Computed values

1. BaCa2Y6O12 (P-6), temperature: 300: HSE06 lattice thermal conductivity along the c axis at 300 K (BTE, HSE06) 5.01 W/(m·K)
2. trigonal AlNOZn (P3m1, no. 156), temperature: 300: HSE06 lattice thermal conductivity along the c axis at 300 K (BTE, HSE06) 47.21 W/(m·K)